{"compound": "NaCa23Sn4O32", "space_group": "Cmmm", "method": "r2SCANh", "remark": "the magnetic order is undecided", "magnetic moment [μB per formula unit]": 1.00}
{"compound": "Ag4Ni5", "space_group": "No. 12", "method": "DFT-PBEsol", "remark": "another spin order may be lower", "net magnetic moment [μB per formula unit]": 2.29}
{"compound": "AlSbSiO6", "space_group": "No. 149", "method": "DFT-r2SCAN", "net magnetic moment [μB/formula unit]": 0.00}
{"compound": "CsK2PrSb2O6", "space_group": "No. 147", "method": "r2SCAN+rVV10", "remark": "4f moments left out", "magnetic moment [μB per formula unit]": 0.00}